Simulation summary

Hf2FePdSb2 (space group I-42d), electrons by r2SCAN + SOC (remark: The undoped crystal's own electrons and holes change the coefficient by 10 μV/K or more up to 10¹⁹ per cm³ at 900 K, and the second set's often at heavier doping and lower temperature too. Those values hang on the gap, and on giving electrons and holes the same relaxation time. HSE06 gives these bands a gap of 1.20 eV) => Seebeck coefficient at 900 K (doping 1e+18 per cm³) -307 μV/K, Seebeck coefficient at 900 K (doping 1e+19 per cm³) -512 μV/K, Seebeck coefficient at 900 K (doping 1e+20 per cm³) -342 μV/K, Seebeck coefficient at 900 K (doping 1e+21 per cm³) -172 μV/K
C6H6CaCl2N2O (space group Pc), n-type carriers by HSE06 + SOC => Seebeck coefficient at 900 K (doping 1e+18 per cm³) -719 μV/K, Seebeck coefficient at 900 K (doping 1e+19 per cm³) -521 μV/K, Seebeck coefficient at 900 K (doping 1e+20 per cm³) -322 μV/K, Seebeck coefficient at 900 K (doping 1e+21 per cm³) -125 μV/K
Ba2ScO3F (space group I4mm), electrons by HSE06 + SOC => Seebeck coefficient at 900 K (doping 1e+18 per cm³) -560 μV/K, Seebeck coefficient at 900 K (doping 1e+19 per cm³) -363 μV/K, Seebeck coefficient at 900 K (doping 1e+20 per cm³) -177 μV/K, Seebeck coefficient at 900 K (doping 1e+21 per cm³) -66 μV/K
ThAs2 (space group Pnma), electrons by HSE06 + SOC => Seebeck coefficient at 900 K (doping 1e+18 per cm³) 34 μV/K, Seebeck coefficient at 900 K (doping 1e+19 per cm³) 32 μV/K, Seebeck coefficient at 900 K (doping 1e+20 per cm³) 3 μV/K, Seebeck coefficient at 900 K (doping 1e+21 per cm³) -63 μV/K
AgInW2O8 (silver indium tungsten oxide) (space group P2/c), n-type carriers by HSE06 + SOC => Seebeck coefficient at 900 K (doping 1e+18 per cm³) -815 μV/K, Seebeck coefficient at 900 K (doping 1e+19 per cm³) -616 μV/K, Seebeck coefficient at 900 K (doping 1e+20 per cm³) -418 μV/K, Seebeck coefficient at 900 K (doping 1e+21 per cm³) -218 μV/K
Sr6TeSe2S3 (space group C2/m), holes by HSE06 + SOC => Seebeck coefficient at 900 K (doping 1e+18 per cm³) 615 μV/K, Seebeck coefficient at 900 K (doping 1e+19 per cm³) 417 μV/K, Seebeck coefficient at 900 K (doping 1e+20 per cm³) 226 μV/K, Seebeck coefficient at 900 K (doping 1e+21 per cm³) 68 μV/K
Al2AsCuSe2 (space group I-4m2), mobile holes (h⁺) by r2SCAN + SOC (remark: The undoped crystal's own electrons and holes change the coefficient by 10 μV/K or more up to 10¹⁸ per cm³ at 900 K, and the second set's often at heavier doping and lower temperature too. Those values hang on the gap, and on giving electrons and holes the same relaxation time. r2SCAN usually makes a gap too narrow. HSE06 gives these bands a gap of 1.77 eV) => Seebeck coefficient at 900 K (doping 1e+18 per cm³) 722 μV/K, Seebeck coefficient at 900 K (doping 1e+19 per cm³) 565 μV/K, Seebeck coefficient at 900 K (doping 1e+20 per cm³) 369 μV/K, Seebeck coefficient at 900 K (doping 1e+21 per cm³) 187 μV/K
strontium zinc phosphide Sr3Zn2P4 (space group C2/m), mobile holes (h⁺) by r2SCAN + SOC (remark: The undoped crystal's own electrons and holes change the coefficient by 10 μV/K or more up to 10²⁰ per cm³ at 300 K, up to 10²⁰ at 600 K and up to 10²⁰ at 900 K, and the second set's often at heavier doping and lower temperature too. Those values, of which some even have their sign reversed, hang on the overlap, and on giving electrons and holes the same relaxation time. r2SCAN can close a real gap. HSE06 gives these bands a gap of 0.26 eV) => Seebeck coefficient at 900 K (doping 1e+18 per cm³) -6 μV/K, Seebeck coefficient at 900 K (doping 1e+19 per cm³) -3 μV/K, Seebeck coefficient at 900 K (doping 1e+20 per cm³) 28 μV/K, Seebeck coefficient at 900 K (doping 1e+21 per cm³) 41 μV/K
magnesium mercury telluride Mg2HgTe3 (space group Cc), n-type carriers by r2SCAN + SOC => Seebeck coefficient at 900 K (doping 1e+18 per cm³) -454 μV/K, Seebeck coefficient at 900 K (doping 1e+19 per cm³) -268 μV/K, Seebeck coefficient at 900 K (doping 1e+20 per cm³) -148 μV/K
YbI2 (space group P-3m1), electrons by HSE06 + SOC => Seebeck coefficient at 900 K (doping 1e+18 per cm³) -706 μV/K, Seebeck coefficient at 900 K (doping 1e+19 per cm³) -508 μV/K, Seebeck coefficient at 900 K (doping 1e+20 per cm³) -313 μV/K, Seebeck coefficient at 900 K (doping 1e+21 per cm³) -135 μV/K
BaBiSe2F (space group P4/nmm), holes by r2SCAN + SOC (remark: The undoped crystal's own electrons and holes change the coefficient by 10 μV/K or more up to 10¹⁹ per cm³ at 600 K and up to 10²⁰ at 900 K, and the second set's often at heavier doping and lower temperature too. Those values, of which some even have their sign reversed, hang on the gap, and on giving electrons and holes the same relaxation time. r2SCAN usually makes a gap too narrow. HSE06 gives these bands a gap of 0.54 eV) => Seebeck coefficient at 900 K (doping 1e+18 per cm³) -232 μV/K, Seebeck coefficient at 900 K (doping 1e+19 per cm³) -209 μV/K, Seebeck coefficient at 900 K (doping 1e+20 per cm³) 149 μV/K, Seebeck coefficient at 900 K (doping 1e+21 per cm³) 165 μV/K
KCaBe2(BO3)2F (space group P-31c), electrons by r2SCAN + SOC => Seebeck coefficient at 900 K (doping 1e+18 per cm³) -572 μV/K, Seebeck coefficient at 900 K (doping 1e+19 per cm³) -375 μV/K, Seebeck coefficient at 900 K (doping 1e+20 per cm³) -188 μV/K
GeO8P2Sr (space group C2/m), n-type carriers by r2SCAN + SOC => Seebeck coefficient at 900 K (doping 1e+18 per cm³) -646 μV/K, Seebeck coefficient at 900 K (doping 1e+19 per cm³) -449 μV/K, Seebeck coefficient at 900 K (doping 1e+20 per cm³) -264 μV/K, Seebeck coefficient at 900 K (doping 1e+21 per cm³) -126 μV/K
CuOScSe (space group P4/nmm), n-type carriers by r2SCAN + SOC (remark: The undoped crystal's own electrons and holes change the coefficient by 10 μV/K or more up to 10¹⁸ per cm³ at 900 K, and the second set's often at heavier doping and lower temperature too. Those values hang on the gap, and on giving electrons and holes the same relaxation time. r2SCAN usually makes a gap too narrow) => Seebeck coefficient at 900 K (doping 1e+18 per cm³) -790 μV/K, Seebeck coefficient at 900 K (doping 1e+19 per cm³) -608 μV/K, Seebeck coefficient at 900 K (doping 1e+20 per cm³) -410 μV/K, Seebeck coefficient at 900 K (doping 1e+21 per cm³) -212 μV/K
Ba2SiSe4 (space group P21/m), holes by HSE06 + SOC => Seebeck coefficient at 900 K (doping 1e+18 per cm³) 684 μV/K, Seebeck coefficient at 900 K (doping 1e+19 per cm³) 486 μV/K, Seebeck coefficient at 900 K (doping 1e+20 per cm³) 291 μV/K, Seebeck coefficient at 900 K (doping 1e+21 per cm³) 117 μV/K
double perovskite Ba2NaO6Re, mobile holes (h⁺) by HSE06 + SOC => Seebeck coefficient at 900 K (doping 1e+18 per cm³) 866 μV/K, Seebeck coefficient at 900 K (doping 1e+19 per cm³) 667 μV/K, Seebeck coefficient at 900 K (doping 1e+20 per cm³) 469 μV/K, Seebeck coefficient at 900 K (doping 1e+21 per cm³) 270 μV/K